Computed values

V_Zr⁰ (4-fold site) in trigonal Zr₆PtGe₂ [P31m] (calculated in a cell of 27 atoms) was studied in r²SCAN, where its density of states within about 0.4 eV of the Fermi energy equals 0.883 states/eV per atom.